Computed values

With GGA-PBEsol, we obtain for cubic CrF6K2 a total magnetic moment of 2.00 μB per formula unit. Calculations on BaBiCs (space group P63/mmc, No. 194) with r2SCAN+rVV10 yield a total magnetic moment of 0.00 μB per formula unit. With HSE06+D3, we obtain for HfTaN3 (space group R-3) a total spin moment per formula unit of 0.00 μB. With r2SCAN+rVV10, we obtain for Br2InRbS (space group Cmce, No. 64) a magnetic moment per formula unit of 0.00 μB. Calculations on As3CsFeO9 (space group P-6c2, No. 188) with r²SCAN (remark: another spin order may be lower) yield a magnetic moment of 4.03 μB per formula unit. With r²SCAN, we obtain for S2ScTl (space group P-3m1, No. 164) a total spin moment of 0.00 μB per formula unit. With r2SCAN+U+rVV10, we obtain for Fr2I6LiMo (space group Fm-3m, No. 225) a total spin moment per formula unit of 0.00 μB. Calculations on PdPt2Te3 (space group P63/mmc) with r2SCAN+rVV10 yield a magnetic moment of 0.00 μB/formula unit. With r²SCAN, we obtain for AgTeTl (space group F-43m, No. 216) a magnetic moment of 0.00 μB per formula unit. With r2SCAN+U, we obtain for Li2NiO8P2 (space group Cm, No. 8) a net magnetic moment of 4.00 μB/formula unit. Calculations on α-BrHfN with r²SCAN yield a total spin moment of 0.00 μB per formula unit. With vdW-DF2, we obtain for Sc5Fe4Ga (space group P4/mmm) (remark: another spin order may be lower) a net magnetic moment of 2.10 μB per formula unit. With optB86b-vdW, we obtain for GaRu6Sn4Zn (space group P6/mmm, No. 191) (remark: another spin order may be lower) a magnetic moment per formula unit of 2.43 μB. With vdW-DF-cx, we obtain for CsCl-type RuZr a net moment of 0.00 μB/formula unit. Calculations on ZnHfZrN3 (space group R3m) with r²SCAN (remark: the magnetic order is undecided) yield a net magnetic moment of 0.85 μB/formula unit. Calculations on Cr3O20Sb3Sn4 (space group Cmm2, No. 35) with r²SCAN yield a magnetic moment of 0.00 μB/formula unit. Calculations on CdLa2Na2O12SrTe2 (space group P1, No. 1) with r²SCAN yield a net magnetic moment of 0.00 μB per formula unit. With r²SCAN, we obtain for U2Cr2C3 (space group C2/m) (remark: the magnetic order is undecided) a total magnetic moment of 0.00 μB/formula unit. Calculations on La3Ag3Sc4Ge6O24 (space group I4122) with r²SCAN yield a net moment per formula unit of 0.00 μB. With DFT-LDA, we obtain for Ir8Mn (space group I4/mmm, No. 139) a total spin moment per formula unit of 1.15 μB. With HSE, we obtain for FeBr4 (space group Cmmm) a total magnetic moment per formula unit of 0.00 μB. With r²SCAN, we obtain for LaMgN3Ni (space group P4/nmm, No. 129) (remark: the magnetic order is undecided) a magnetic moment of 1.12 μB per formula unit. Calculations on N4SiZr2 (space group Fd-3m, No. 227) with r²SCAN yield a net moment of 0.00 μB/formula unit. With r²SCAN, we obtain for TiZr (space group Pmmn, No. 59) (remark: the magnetic order is undecided) a magnetic moment per formula unit of 0.00 μB.